Computed values

compound; symmetry; system; theory; remark; result
SnS2; Fd-3m; holes; r²SCAN + spin-orbit coupling; -; "Seebeck coefficient at 300 K (doping 1e+18 per cm³) 765 μV/K; Seebeck coefficient at 300 K (doping 1e+19 per cm³) 567 μV/K; Seebeck coefficient at 300 K (doping 1e+20 per cm³) 369 μV/K; Seebeck coefficient at 300 K (doping 1e+21 per cm³) 177 μV/K"
BiSn4Sb3; Pm-3m; -; r²SCAN+rVV10; -; "absorption of a small sphere in water (400 to 700 nm) 4.8 μm²/μm³; absorption of a small sphere in water (700 to 1350 nm) 1.4 μm²/μm³"
K2P2O5F2; C2/c; -; r2SCAN; -; "bulk over shear modulus 1.99; longitudinal sound speed 3.68 km/s; transverse sound speed 2.02 km/s; mean sound speed 2.25 km/s; Debye temperature 268 K; minimum lattice thermal conductivity 0.69 W/(m K)"
La2P3N7; C2/c; at 600 K; r2SCAN; -; "frequency below which heat is carried in 100 nm grains (50%) 98 cm-1; frequency below which heat is carried in 100 nm grains (90%) 528 cm-1"
Cs2AgCeCl6; Fm-3m; -; HSE06; -; sizes of the largest moments within atomic spheres (Ce) 0.98 μB
CaGeSiO5; C2/c; at T = 300 K; r2SCAN; -; "median free path (heat carriers) 31 nm; median speed (heat carriers) 4.2 km/s; median lifetime (heat carriers) 6.5 ps"
MoMgLa2O6; P-1; -; r²SCAN+U; -; volume 12.7 Å³/atom
(321)-oriented Al8Ag4Ca surface; I4/mmm; -; r2SCAN; -; surface energy 0.95 J/m2
H4PbNCl3; R3; pressurized to 12 GPa; DD-RSH-CAM; -; computed band gap 5.08 eV
BaAuO2; C2/m; at 300 K; r2SCAN; -; "median speed (heat carriers along the best direction) 1.6 km/s; median lifetime (heat carriers along the best direction) 6.0 ps"
Fm-3m Pd(111) on P-3m1 MgI2(0001); -; -; r²SCAN+rVV10; this method failed a lab check: work of separation; work of separation 0.69 J/m²
NbCaSr2O6; C2/m; -; MACE-MPA-0 (machine-learned potential); -; energy of formation -2.85 eV/atom